Computed values

LiGa(SeO4)2 (space group C2/m) by r2SCAN → electron DOS mass m_de 0.56 m0, conduction-band effective DOS at 300 K 1.1e+19 cm⁻³, E_CB2 − E_CB1 1.45 eV, hole eff. mass 2.6 m0, m_h* (DOS) 3.7 m0, hole effective density of states (Nv) at 300 K 1.8e+20 cm⁻³
ZnSnCdSe3 (space group P3m1) by r2SCAN → density of states N(E) averaged over approximately E_F ± 0.2 eV 0.095 states/eV per atom